DFT results

- diamond cubic Si (Fd-3m): PBEsol average Grüneisen parameter at 300 K 0.411, isobaric heat capacity Cp at T = 300 K 19.99 J/(mol K), S(298.15 K) 19.57 J/(mol K); vs measured: Grüneisen parameter = 0.44 (298 K, heat capacity taken from Debye model, expansion and bulk modulus), heat capacity = 19.7 J/(mol K) (298 K), standard entropy = 18.8 J/(mol K) (diamond, 298 K)